## Sr2Al3Sn [R-3m]
r²SCAN results
imaginary dielectric function ε_2 (interband only) at 3 eV: 13
imaginary dielectric function ε_2 (interband only) at 5 eV: 5.5

## ZrPd2Ag [Pmmn]
r²SCAN results
imaginary dielectric function ε_2 (interband only) at 0.5 eV: 33
imaginary dielectric function ε_2 (interband only) at 0.75 eV: 31
imaginary dielectric function ε_2 (interband only) at 1 eV: 24
imaginary dielectric function ε_2 (interband only) at 1.25 eV: 17
imaginary dielectric function ε_2 (interband only) at 1.5 eV: 13
imaginary dielectric function ε_2 (interband only) at 2 eV: 17

## Tm3Ru [Pnma]
r²SCAN results
imaginary dielectric function ε_2 (interband only) at 0.5 eV: 70
imaginary dielectric function ε_2 (interband only) at 0.75 eV: 49
imaginary dielectric function ε_2 (interband only) at 1 eV: 37
imaginary dielectric function ε_2 (interband only) at 1.25 eV: 28
imaginary dielectric function ε_2 (interband only) at 1.5 eV: 20
imaginary dielectric function ε_2 (interband only) at 2 eV: 20

## HgBiSb [C2/m]
r2SCAN+rVV10 results
imaginary dielectric function ε_2 (interband only) at 0.5 eV: 300
imaginary dielectric function ε_2 (interband only) at 0.75 eV: 126
imaginary dielectric function ε_2 (interband only) at 1 eV: 47
imaginary dielectric function ε_2 (interband only) at 1.25 eV: 42
imaginary dielectric function ε_2 (interband only) at 1.5 eV: 30
imaginary dielectric function ε_2 (interband only) at 2 eV: 8.6

## SrMg4Ag [Pmma]
r²SCAN results
imaginary dielectric function ε_2 (interband only) at 3 eV: 4.5
imaginary dielectric function ε_2 (interband only) at 5 eV: 1.7

## LaAg4ZnAl2 [R-3m]
r²SCAN results
imaginary dielectric function ε_2 (interband only) at 0.5 eV: 78
imaginary dielectric function ε_2 (interband only) at 0.75 eV: 67
imaginary dielectric function ε_2 (interband only) at 1 eV: 43
imaginary dielectric function ε_2 (interband only) at 1.25 eV: 32
imaginary dielectric function ε_2 (interband only) at 1.5 eV: 18
imaginary dielectric function ε_2 (interband only) at 2 eV: 13

## Sr2Pt4InSn3 [P-4m2]
r²SCAN results
imaginary dielectric function ε_2 (interband only) at 0.5 eV: 74
imaginary dielectric function ε_2 (interband only) at 0.75 eV: 48
imaginary dielectric function ε_2 (interband only) at 1 eV: 34
imaginary dielectric function ε_2 (interband only) at 1.25 eV: 22
imaginary dielectric function ε_2 (interband only) at 1.5 eV: 17
imaginary dielectric function ε_2 (interband only) at 2 eV: 15

## ScTiPdPt [F-43m]
r²SCAN results
imaginary dielectric function ε_2 (interband only) at 0.5 eV: 103
imaginary dielectric function ε_2 (interband only) at 0.75 eV: 37
imaginary dielectric function ε_2 (interband only) at 1 eV: 24
imaginary dielectric function ε_2 (interband only) at 1.25 eV: 20
imaginary dielectric function ε_2 (interband only) at 1.5 eV: 16
imaginary dielectric function ε_2 (interband only) at 2 eV: 6.7